Calculated properties

Within r2SCAN with HSE06 band edges, LaZn on amorphous HfO2 (remark: a learned potential made the glass; doubtful) is found to have a hole barrier height of 4.515 eV.

hexagonal NiNbSi (space group P63mc, #186) was studied in PET-OMat-S (machine-learned potential), where its B0 equals 190 GPa.

Within r2SCAN meta-GGA, cubic AlGaCuNi (space group F-43m, #216) is found to have a B0 of 157 GPa.

Zr4Sb3 (space group I-43d) was studied in r2SCAN meta-GGA, where its magnetic moment equals 0.00 μB per atom.

Conduction electrons in tetragonal Zn2SiS4 (space group I-42m, #121) was studied in r2SCAN with spin–orbit coupling, where its maximum power factor divided by relaxation time at room temperature with a Seebeck coefficient magnitude of at least 100 μV/K equals 2.8 ×10¹⁰ W/(m K² s) and its maximum power factor divided by relaxation time at 600 K with a Seebeck coefficient magnitude of at least 100 μV/K equals 35 ×10¹⁰ W/(m K² s).

rhombohedral Cs3B12H12Cl (space group R-3m, #166) was studied in r2SCAN meta-GGA, where its √⟨u²⟩ per Cartesian component for Cs at 298 K equals 0.167 Å, its √⟨u²⟩ per Cartesian component for B at 298 K equals 0.133 Å, its √⟨u²⟩ per Cartesian component for H at 298 K equals 0.191 Å and its √⟨u²⟩ per Cartesian component for Cl at 298 K equals 0.177 Å.

Ta4AlC3 (space group P63/mmc) was studied in r2SCAN meta-GGA (remark: metallic, and in good metals electrons carry most of the heat), where its electron thermal conductivity ke at room temperature (WF law) equals 15 W m-1 K-1, its Pugh ratio (K/G) equals 1.59, its longitudinal wave speed cL equals 6.00 km s⁻¹, its shear sound velocity equals 3.51 km s⁻¹, its mean acoustic wave velocity equals 3.89 km s⁻¹, its TD equals 496 K and its theoretical minimum κL equals 1.3 W m-1 K-1. In experiments on it, the transverse speed of sound is 3150 m/s (β).

Within r2SCAN meta-GGA, CuMg2V2O8 (space group P21/c) is found to have a magnitude of the Mg quadrupole coupling constant of 2.96 MHz, a highest-frequency Mg NQR line of 0.820 MHz, an electric field gradient Vzz at V of 1.21 ×10²¹ V/m², a η of the EFG at V of 0.97, a magnitude of the V quadrupole coupling constant of 1.52 MHz and a highest-frequency V NQR line of 0.292 MHz.

The N_{Se} defect in monoclinic Sr2Sb2O2Se3 (space group C2/m, #12) (Wyckoff position 4i (0.37, 0, 0.3), at the chemical potential limit that most favours the defect) was studied in r2SCAN with HSE06 band edges (remark: By its imaginary polar vibration the perfect crystal would distort at 0 K, and these numbers are for the undistorted form), where its midgap formation energy equals 2.28 eV.

Within r2SCAN+rVV10, C6H4CuN6O4 (space group C2/m) is found to have a VB effective density of states at room temperature of 1e+21 cm^-3 and a valence-band separation Ev1 − Ev2 within the VBM spin channel of 0.43 eV.

Within GGA-PBEsol, tetragonal TiSiS4 (space group I41/amd, #141) is found to have an E_f of -0.86 eV/atom.

Within HSEsol, orthorhombic Al2Ga3AsSb4 (space group Imm2, #44) is found to have a computed band gap Eg of 0.94 eV.

Within r2SCAN+rVV10, YBr2F (space group Immm) is found to have a hull distance of 51 meV atom⁻¹, an E_coh per atom of 4.94 eV/atom and a density ρ of 3.94 g/cm3.

CaC6 (space group R-3m) was studied in r2SCAN meta-GGA, where its ρλ figure of merit along the worst transport axis equals 31.5 ×10⁻¹⁶ Ω m².

Within r2SCAN+U, monoclinic MnLi3SbO6 (space group C2, #5) is found to have a B0 of 99 GPa.

CaLa3Ga4 (space group P4/mmm) was studied in r2SCAN meta-GGA, where its average Bader volume of Ca equals 14.9 Å^3, its average Bader volume of La equals 24.9 Å^3 and its average Bader volume of Ga equals 30.2 Å^3.